Computed values

| formula | symmetry | case | method | result |
|---|---|---|---|---|
| Rb2AgTaS4 | Fddd | - | r²SCAN+rVV10 | hole mass (along a) 0.88 m_e; hole mass (along b) 2.5 m_e; hole mass (along c) 5.8 m_e |
| TlIn3S5 | C2/m | electrons | r²SCAN + spin-orbit coupling | Seebeck coefficient at 600 K (doping 1e+18 per cm³) -642 μV/K; Seebeck coefficient at 600 K (doping 1e+19 per cm³) -444 μV/K; Seebeck coefficient at 600 K (doping 1e+20 per cm³) -255 μV/K; Seebeck coefficient at 600 K (doping 1e+21 per cm³) -99 μV/K |
| ZrSe2I2 | C2/m | 2D sheet, 1L | HSE06+D3 | cleavage energy 0.15 J/m2 |
| Ba2ScSnO6 | Fm-3m | - | TM | density of states within about 0.2 eV of the Fermi level 0.787 states/eV per atom |